Formula  Symmetry  Case  Method  Remark  Result
Sr2(CN2)Cl2  C2/m  O_N  r²SCAN with HSE06 band edges  further charges may be stable  no-phonon line energy for hole trapping by the defect in charge state 0 3.69 eV; lattice reorganization energy λ (h⁺ capture, initial q = 0) 2.46 eV; mean energy of the phonons coupled to hole capture by a centre of charge 0 84 meV; lower bound on the Huang–Rhys factor S for hole capture in charge state 0 29.4; classical NMP hole-capture barrier (initial charge state 0) 0.15 eV; vertical emission energy for radiative hole capture by the 0 state 1.23 eV
CdAl4As4Se  R3m  V_Se  r²SCAN with HSE06 band edges  further charges may be stable  no-phonon line energy for hole trapping by the defect in charge state -1 1.72 eV; lattice reorganization energy λ (h⁺ capture, initial q = -1) 0.36 eV; mean energy of the phonons coupled to hole capture by a centre of charge -1 18 meV; lower bound on the Huang–Rhys factor S for hole capture in charge state -1 20.0; classical NMP hole-capture barrier (initial charge state -1) 1.29 eV; vertical emission energy for radiative hole capture by the -1 state 1.36 eV
lithium orthoantimonate  P2/c  Li_Sb  r²SCAN with HSE06 band edges  -  zero-phonon line energy E_ZPL for capture of an electron by the defect with charge -1 2.60 eV; relaxation energy E_rel (electron capture, initial charge -1) 1.86 eV; ⟨ħω⟩ (e⁻ capture, initial q = -1) 78 meV; lower bound on the electron–phonon coupling strength (Huang–Rhys S) for electron capture at defect charge -1 24.0; classical CC-diagram barrier to nonradiative electron trapping by a defect of charge -1 0.07 eV
Ba(OH)I  Pnma  I vacancy  r²SCAN+rVV10 with HSE06 band edges  -  no-phonon line energy for hole trapping by the defect in charge state 0 3.84 eV; lattice reorganization energy λ (h⁺ capture, initial q = 0) 0.73 eV; mean energy of the phonons coupled to hole capture by a centre of charge 0 40 meV; classical NMP hole-capture barrier (initial charge state 0) 3.34 eV; vertical emission energy for radiative hole capture by the 0 state 3.12 eV; 300 K emission peak width (FWHM) for capture of a VBM hole by the 0 charge state 0.50 eV
pseudowollastonite (calcium metasilicate)  C2/c  V_Ca, site 4a at 0 0 0  r²SCAN with HSE06 band edges  further charges may be stable  zero-phonon line energy E_ZPL for capture of an electron by the defect with charge -1 4.30 eV; relaxation energy E_rel (electron capture, initial charge -1) 1.69 eV; ⟨ħω⟩ (e⁻ capture, initial q = -1) 73 meV; lower bound on the electron–phonon coupling strength (Huang–Rhys S) for electron capture at defect charge -1 23.2; classical CC-diagram barrier to nonradiative electron trapping by a defect of charge -1 1.00 eV; Eem (radiative e⁻ capture, initial charge -1) 2.61 eV
CsKZrS3  C2/c  F on S's site, site 4e at 0 0.79 0.25  r²SCAN+rVV10 with HSE06 band edges  further charges may be stable  no-phonon line energy for hole trapping by the defect in charge state 0 2.19 eV; lattice reorganization energy λ (h⁺ capture, initial q = 0) 0.60 eV; mean energy of the phonons coupled to hole capture by a centre of charge 0 32 meV; lower bound on the Huang–Rhys factor S for hole capture in charge state 0 19.1; classical NMP hole-capture barrier (initial charge state 0) 1.04 eV; vertical emission energy for radiative hole capture by the 0 state 1.58 eV
CaFe2O4-type strontium yttrium oxide  -  Sr_Y, site 4c at 0.08 0.25 0.39  hybrid DFT (HSE06)  further charges may be stable  zero-phonon line energy E_ZPL for capture of an electron by the defect with charge 0 4.71 eV; relaxation energy E_rel (electron capture, initial charge 0) 1.04 eV; ⟨ħω⟩ (e⁻ capture, initial q = 0) 49 meV; lower bound on the electron–phonon coupling strength (Huang–Rhys S) for electron capture at defect charge 0 21.0; classical CC-diagram barrier to nonradiative electron trapping by a defect of charge 0 3.25 eV; Eem (radiative e⁻ capture, initial charge 0) 3.67 eV
Ti3GeO8  C222  interstitial Ge  r²SCAN with HSE06 band edges  further charges may be stable  no-phonon line energy for hole trapping by the defect in charge state +3 3.44 eV; lattice reorganization energy λ (h⁺ capture, initial q = +3) 0.92 eV; mean energy of the phonons coupled to hole capture by a centre of charge +3 79 meV; lower bound on the Huang–Rhys factor S for hole capture in charge state +3 11.6; classical NMP hole-capture barrier (initial charge state +3) 1.74 eV; vertical emission energy for radiative hole capture by the +3 state 2.52 eV